Task: estimate the r²SCAN+U result for Pb2MnWO6 [R-3, no. 148].
Answer: unit cell volume (hexagonal axes, 30 atoms) 397.8 Å³

Task: estimate the mBEEF result for TaNbRu [I4mm, no. 107].
Answer: unit cell volume (Z = 2) 96.67 Å³

Q: What does AM05 give for La2PdNiPb2 [P-6m2, no. 187]?
A: The cell volume is 143.7 Å³, the number of formula units Z is 1 and the volume per atom is 23.95 Å³.

Q: What does LAK give for BiInN2 [P4/mmm, no. 123]?
A: The unit cell volume is 61.74 Å³, the number of atoms in the cell is 4 and the volume per atom is 15.43 Å³.

Task: estimate the RPBE result for Na3As-type Na3Sb.
Answer: cell volume (Z = 2) 248.4 Å³

Task: estimate the r²SCAN result for Hf2Co21B6 [Fm-3m, no. 225].
Answer: volume of the unit cell (116 atoms) 1166 Å³

Q: What does optB88-vdW give for Mg2STe [P4/mmm]?
A: The unit cell volume is 91.71 Å³ and the number of formula units Z is 1.

Task: estimate the PET-OMAD-S (machine-learned potential) result for MgHg2S3 [P3m1, no. 156].
Answer: cell volume (12 atoms) 292.5 Å³

Q: What does r²SCAN+D4 give for orthorhombic perovskite NdGaO3?
A: The conventional cell volume is 229.6 Å³ and the number of formula units Z is 4.

Task: estimate the LDA result for Cu2SiS3 [Imm2, no. 44].
Answer: unit cell volume 200.2 Å³, number of atoms in the cell 12 and volume per atom 16.68 Å³

Task: estimate the EAM (force field) result for Zr3Co2Cu [Cmmm, no. 65].
Answer: unit-cell volume (12 atoms) 193.4 Å³ and volume per atom 16.12 Å³

Q: What does LDA give for GaN?
A: The cell volume (Z = 2) is 45.98 Å³.

Task: estimate the MACE-MPA-0 (machine-learned potential) result for AuCuSb [P4/nmm, no. 129] (remark: doubtful: it relaxed to a cell whose proportions differ from the given one's by over 8%).
Answer: volume of the unit cell (Z = 2) 114.3 Å³

Q: What does GGA-PBEsol give for AuCuCoSn [Pmmm, no. 47]?
A: The volume of the unit cell (4 atoms) is 58.24 Å³ and the volume per atom is 14.56 Å³.

Task: estimate the LDA result for SnSi5 [P3m1, no. 156].
Answer: unit-cell volume (Z = 1) 129.2 Å³

Q: What does MS2 give for RbAlSi [P-6m2, no. 187]?
A: The volume of the conventional unit cell is 90.39 Å³, the number of formula units Z is 1 and the volume per atom is 30.13 Å³.